Computed values

1. rhombohedral Ca2GaPt3 in R-3m: r²SCAN NN Pt–Ga separation 2.61 Å, NN Ca–Pt separation 3.03 Å
2. cubic ordered CdSe0.25S0.75 in P-43m: r2SCAN+rVV10 cell volume per atom 26 Å³ per atom
3. hexagonal CaCdSn in P63mc: DFT-LDA D(E) averaged from about 0.2 eV below to about 0.2 eV above EF 0.125 states/eV per atom
4. LuSc2CuO6 in P-1: GGA-PBEsol cell volume per atom 11 Å³ per atom
5. tetragonal MoO4Zn3 in P-4m2: r2SCAN+U net magnetization 0.0 μB per atom
6. hexagonal AsLaRh in P-6m2: r²SCAN La-5d N(EF) per eV per La atom 0.42, La-4f N(EF) per eV per La atom 0.085, Rh-4d N(EF) per eV per Rh atom 0.82, As-4s N(EF) per eV per As atom 0.023, As-4p N(EF) per eV per As atom 0.52
7. rhombohedral Mg2PRh3 in R-3m: r²SCAN bulk modulus 164 GPa
8. Tl2TeS4 in C2/m: DD-r2SCANH with spin-orbit coupling computed Eg 1.0 eV